| formula | symmetry | functional | states at the Fermi level [per eV per atom] |
|---|---|---|---|
| TaO2 | Pbca | r2SCAN | 0.049 |
| NbRhPt | Cmcm | r2SCAN | 0.72 |
| Co₆MgAs₂P₂ | Amm2 | r2SCAN | 0.36 |
| PtPdMnSc | F4̄3m | r2SCAN | 0.51 |